r2SCAN+SOC predicts that HfAg2BaSe4 (I222) has a spin-orbit-induced spin splitting in the valence band of 0.00 meV, a valence-band spin-splitting constant of 0.08 eV Å and a spin-splitting energy ΔE (CB) of 30 meV.
r2SCAN meta-GGA predicts that GaZn3Zr3 (Imm2) has a modulus of rigidity of 69.5 GPa, an E of 173 GPa, a Poisson ratio (ν) of 0.25, a ρ of 7.05 g/cc, a bulk modulus of 113 GPa and an elastic anisotropy (universal index) of 0.35.
r2SCAN meta-GGA gives Ni2SrP2 (I4/mmm) a thermal pressure coefficient along the a axis at room temperature of 4.0 MPa/K, a ∂Pb/∂T at constant strain at room temperature of 4.0 MPa/K and a thermal pressure coefficient along the c axis at room temperature of 2.4 MPa/K.
MEAM (force field) predicts that Ni6Co2FeMn3 (Pmm2) ((001) in-plane biaxial strain of +1%) has an energy difference ΔE with respect to the unstrained lattice of 2.153 meV/atom and a mean in-plane stress σ∥ (positive = tensile) of 3.018 GPa.
r2SCAN meta-GGA predicts that SrNi6Al12 (R-3m) has a bare intraband plasma frequency ħω_p of 2.65 eV, a minimum unscreened plasma energy over polarizations of 2.42 eV, a lowest volume plasmon energy Ep of 16.06 eV, a quasi-static Q_LSPR (−ε1/ε2) at 633 nm of 0.05, an absorptance averaged over the solar spectrum in the opaque limit of 39 % and a visible transmittance T_vis at a film thickness of 10 nm of 18 %.
r2SCAN meta-GGA predicts that ZnHfSc2N (P4/mmm) has a real part of the dielectric function at 633 nm of 9.5 and an imaginary relative permittivity (2nk) at 633 nm of 17.
DFT (PBEsol) gives Na2MgZrSe4 (P2/m) a lowest ω_opt(Γ) (< 0 if imaginary) of 48.50 1/cm.
r2SCAN shifted to the HSE06 gap+SOC predicts that PuCaBaO6 (P-31c) has a theoretical excess of the optical onset over the energy gap of 0.00 eV, a direct absorption edge (α = 10 μm⁻¹) of 3.72 eV, a direct absorption coefficient at 589 nm of 0.00 per μm and a maximum theoretical PV efficiency for a 0.5-micrometer-thick absorber (direct absorption only) of 18.2 %.
r2SCAN meta-GGA predicts that CuCoGeS4 (Imma) has a mean Cu on-site force constant of 83 N/m, a mean Co on-site force constant of 253 N/m, a mean Ge on-site force constant of 176 N/m and a mean S on-site force constant of 179 N/m.
r2SCAN meta-GGA gives CoSc4 (I41/amd) an elastic stiffness constant C11 of 107 GPa, an elastic stiffness constant C12 of 45.8 GPa, an elastic stiffness constant C13 of 41.7 GPa, an elastic stiffness constant C33 of 104 GPa, an elastic stiffness constant C44 of 24.3 GPa and an elastic stiffness constant C66 of 22.6 GPa.
r2SCAN meta-GGA predicts that TaLaGe3 (P63/mmc) has a Fermi-level DOS projected onto La 5d orbitals (per eV per La atom) of 0.30, a Fermi-level DOS projected onto La 4f orbitals (per eV per La atom) of 0.17, a Fermi-level DOS projected onto Ta 5d orbitals (per eV per Ta atom) of 0.98, a Fermi-level DOS projected onto Ge 4s orbitals (per eV per Ge atom) of 0.023 and a Fermi-level DOS projected onto Ge 4p orbitals (per eV per Ge atom) of 0.24.
r2SCAN meta-GGA predicts that the (110) surface of tetragonal MnFeAs (P4/nmm) (ending in half a plane of Fe over MnAs) has a WF of 4.21 eV.